DFT results

At the r2SCAN+rVV10 level, ZrHSCl (R3m) shows a monolayer thickness between outermost atomic centers of 3.39 Å, a layer strain upon isolation from the bulk of 0.0 %, a bulk interlayer spacing of 6.41 Å and a shortest interlayer contact distance d_min of 3.64 Å.
According to r2SCAN+rVV10, CaNi (R3̄m) has a monolayer thickness between outermost atomic centers of 3.59 Å, a layer strain upon isolation from the bulk of 1.7 %, a bulk interlayer spacing of 7.32 Å and a shortest interlayer contact distance d_min of 4.20 Å.